First-principles data

Formula & Symmetry & System & Method & Result \\
\hline
rhombohedral MoV$_3$Nb$_2$ & R$\bar{3}$m, No. 166 & -2% (0001) biaxial strain & HSE06 & V/N 15.1 Å³ per atom \\
MoRu4Ga3 & Im-3m & - & r2SCAN & E$_f$ -0.29 eV per atom \\
monoclinic Al$_{19}$Co$_6$ & C2/m, No. 12 & - & r2SCAN & bulk modulus B$_0$ 129 GPa \\
(100)-oriented tetragonal HgAg$_2$SiSe$_4$ surface & I$\bar{4}$2m, No. 121 & d$_{slab}$ = 14.6 Å & PBEsol & E$_{vac}$ − E$_{VBM}$ 5.80 eV \\
monoclinic Ge$_4$Te$_3$Se & P2/c, No. 13 & - & r2SCAN+rVV10 & m$_h$* (14° from c*) 0.052 m_e; hole effective mass m$_h$* at 14° from [100] 0.074 m_e; hole effective mass along the b axis 0.32 m_e \\
orthorhombic BaGe$_2$O$_2$N$_2$ & Pbcn, No. 60 & - & r2SCAN & nitrogen electric field gradient (V$_{zz}$) -5.82 ×10²¹ V/m²; N-site field-gradient asymmetry parameter 0.07; magnitude of the N quadrupole coupling constant 2.88 MHz; maximum nitrogen nuclear quadrupole resonance (NQR) frequency 2.21 MHz \\
monoclinic V$_3$CrP$_4$ & Pm, No. 6 & -2% (001) biaxial strain & r2SCAN+rVV10 & theoretical band gap 0.00 eV \\
orthorhombic AuPd$_4$Mg$_3$ & Pmmm, No. 47 & - & r2SCAN & imaginary dielectric function ε$_2$ (interband only) at 3 eV 7.9; imaginary dielectric function ε$_2$ (interband only) at 5 eV 4.7 \\
orthorhombic IrRu$_3$V$_4$ & Pmmm, No. 47 & 193Ir nuclear gamma resonance (NGR) spectrum & r2SCAN & δ(Ir) relative to metallic Ir 1.28 mm/s \\
C10H18BaN2O18 & C2/m & - & r2SCAN+rVV10 & shortest O–H distance 0.98 Å; shortest N–H distance 1.03 Å; shortest C–H distance 1.09 Å; shortest C–O distance 1.22 Å; shortest Ba–O distance 2.76 Å \\
monoclinic PuNpAc$_2$N$_6$ & P2$_1$/c, No. 14 & - & r2SCAN & shortest Pu–N distance 1.95 Å; shortest Np–N distance 2.01 Å; shortest Ac–N distance 2.63 Å \\
tetragonal AlPS$_4$ & I$\bar{4}$, No. 82 & - & WC & theoretical minimum direct energy gap 2.595 eV \\